Calculated properties

When Al<sub>8</sub>LaSc<sub>3</sub> (space group P3m1) is calculated with r2SCAN, the conventional cell volume is 230.3 Å³, the number of formula units Z is 1 and the volume per atom is 19.19 Å³.